Calculated properties

We ran MACE-MPA-0 (machine-learned potential) on GaAl4N3As2 (space group R3m) and found that its enthalpy of formation is -0.78 eV/atom.
We ran DFT (r2SCAN) on Cu4Ni3Y2 (space group #69) and found that its (ρλ)_max (worst transport axis) is 17.9 ×10⁻¹⁶ Ω m².